Computed values

PET-MAD-S 1.6 (machine-learned potential) gives galena (PbS) (space group Fm-3m) a volume of the conventional unit cell (8 atoms) of 214.2 Å³.

HSE06 predicts that FrAlPo₂ (space group No. 15) has a volume of the unit cell (16 atoms) of 737.4 Å³ and a volume per atom of 46.09 Å³.

r²SCAN gives Be₁₃Si₃B₆C₂ (space group No. 217) a unit cell volume (Z = 4) of 778.6 Å³ and a volume per atom of 8.110 Å³.

r2SCAN+rVV10 predicts that 1T-vanadium(II) chloride (space group No. 164) has a volume of the unit cell (3 atoms) of 63.27 Å³ and a volume per atom of 21.09 Å³.

optB86b-vdW gives Au5Pd (space group R32) a cell volume (hexagonal axes, 18 atoms) of 306.8 Å³ and a volume per atom of 17.05 Å³.

PBE+D3(BJ) predicts that tin monoxide (SnO) (space group No. 31) has a unit cell volume of 74.17 Å³ and a number of formula units Z of 2.

r²SCAN predicts that FeRh₃Ga₂ (space group No. 123) has a cell volume V of 80.70 Å³, a number of formula units Z of 1 and a volume per atom of 13.45 Å³.

r2SCAN+rVV10 predicts that Cu₂MnWTe₅ (space group No. 113) has a unit-cell volume of 1008 Å³ and a number of formula units Z of 4.

PBE predicts that PrFe6Si6 (space group P6/mmm) has a volume of the conventional unit cell (Z = 1) of 170.4 Å³ and a volume per atom of 13.11 Å³.

r²SCAN gives silver perrhenate (AgReO₄) (space group No. 110) a cell volume V of 1606 Å³, a number of formula units Z of 16 and a volume per atom of 16.73 Å³.

r2SCAN+SOC gives In₃GaAs₂Sb₂ (space group No. 8) a unit-cell volume of 483.0 Å³ and a number of formula units Z of 2.

HSE06 gives KCu₂TaSe₄ (space group No. 40) a unit cell volume of 871.7 Å³ and a number of atoms in the cell of 32.

r²SCAN gives LiCdTeBr (space group No. 31) a volume of the conventional unit cell (Z = 2) of 250.2 Å³.

PBE gives CdAs (space group No. 194) a unit cell volume (4 atoms) of 92.68 Å³ and a volume per atom of 23.17 Å³.

SevenNet-0 (machine-learned potential) predicts that Mo4Cr2CN5 (space group P3m1) has a unit cell volume (12 atoms) of 117.4 Å³.

PBEsol predicts that In₄AlNP₄ (space group No. 160) has a cell volume (hexagonal axes, 30 atoms) of 669.1 Å³ and a volume per atom of 22.30 Å³.